We ran DFT (r2SCAN) on hafnium zirconium titanium nitride (Hf2ZrTiN) in #123 and found that its energy above hull is 95 meV/atom, its cohesive energy is 6.35 eV/atom, its states at Fermi level is 0.59 per eV per atom, its unenhanced Sommerfeld coefficient is 6.90 mJ/(mol K²), its density is 9.51 g/cm³ and its formation energy with spin-orbit coupling is -0.780 eV/atom.
We ran r2SCAN+rVV10 on Tl4OTe in #11 and found that its energy above hull is 69 meV/atom, its cohesive energy is 2.92 eV/atom, its states at Fermi level is 0.018 per eV per atom, its unenhanced Sommerfeld coefficient is 0.24 mJ/(mol K²), its density is 8.81 g/cm³ and its formation energy with spin-orbit coupling is -0.395 eV/atom.